Computed values

We ran r²SCAN on Ge2Mn2Y in I4/mmm, No. 139 and found that its avg. on-site spring constant k of Y is 77 N/m, its avg. on-site spring constant k of Mn is 123 N/m and its avg. on-site spring constant k of Ge is 144 N/m.
When B2BeO4 in I-4, No. 82 is calculated with r²SCAN, the magnetization M is 0.00 μB per atom.
When the (021) surface of ZrSi2 in Cmcm is calculated with RPBE, the RPBE adsorption energy of H is -0.45 eV, the RPBE adsorption energy of N is -0.74 eV and the DFT-RPBE ΔΔE_ads(H − N) is 0.29 eV.
We ran r²SCAN on Ba2CrNpS6 in C2/m, No. 12 and found that its absolute local spin moment on Cr including SOC is 2.69 μ_B and its absolute local spin moment on Np including SOC is 2.09 μ_B.
We ran r²SCAN on In2SbTi8 in C2/m, No. 12 and found that its Fermi-level density of states g(EF) in the presence of SOC is 0.50 per eV per atom.
When Ba2LaO6Pd in Fm-3m, No. 225 is calculated with r²SCAN, the theoretical band gap in the semiconducting spin channel is 2.49 eV.
We ran r2SCAN+U+rVV10 on CaCl5KMn in C2/c, No. 15 (remark: has imaginary modes; without LO-TO splitting) and found that its highest optical phonon frequency at Γ is 320 1/cm.
When NiPtPuU in F-43m, No. 216 is calculated with r²SCAN, the absolute local spin moment on U including SOC is 1.26 μ_B and the absolute local spin moment on Pu including SOC is 4.44 μ_B.
When copper at an interstitial site (Cu_{i}) in post-aragonite barium carbonate (at the allowed chemical potentials that minimize its formation energy) is calculated with r2SCAN with HSE06 band edges (remark: further charges may be stable), the E_form (EF at midgap) is 3.65 eV.
We ran r2SCAN + SOC on ordered CaTe0.5Se0.25S0.25 in P2/m, No. 10 and found that its undoped electrical conductivity over relaxation time along the best-conducting direction at 900 K is 0.00044 ×10¹⁸ per Ω m s, its relaxation-time-normalized conductivity at 900 K (undoped, second-highest principal value) is 0.00043 ×10¹⁸ per Ω m s and its undoped σ/τ along the least conducting axis at 900 K is 0.00030 ×10¹⁸ per Ω m s.
When Ga10SnZn2 in Fmmm, No. 69 is calculated with r²SCAN, the Fermi-level density of states g(EF) in the presence of SOC is 0.37 per eV per atom.
We ran r²SCAN on HfNi2Si2 in I4/mmm, No. 139 (uniaxially strained by +2% along [001], zero transverse strain) and found that its density of electronic states g(E) within roughly 0.2 eV on either side of the Fermi level is 0.533 states/eV per atom, its free-carrier plasma energy averaged over all directions is 5.344 eV, its in-plane Drude plasma frequency is 4.594 eV, its unscreened plasma frequency along c is 6.593 eV, its direction-averaged ρλ is 9.974 10⁻¹⁶ Ω m² and its basal-plane ρλ is 12.30 10⁻¹⁶ Ω m².
We ran GW (G0W0@r2SCAN) on CN2O4Pr2Si in P-1, No. 2 (remark: 4f levels left out) and found that its theoretical minimum direct band gap is 6.29 eV, its quasiparticle renormalization factor Z at the VBM is 0.79 and its QP weight at the CBM is 0.84.
We ran r²SCAN on Hg2GeSe4 in I-4 and found that its magnetization M is 0.00 μB per atom.
When Al5CuLa in P4/mmm, No. 123 is calculated with r²SCAN, the average atomic basin volume of lanthanum from Bader analysis is 21.6 Å³, the average atomic basin volume of copper from Bader analysis is 24.4 Å³ and the average atomic basin volume of aluminum from Bader analysis is 17.6 Å³.
We ran GGA-PBEsol on NiAs-type chromium(II) telluride and found that its current-weighted MFP at 300 K is 4.4 nm and its net majority-spin polarisation of the electric current is 8 %.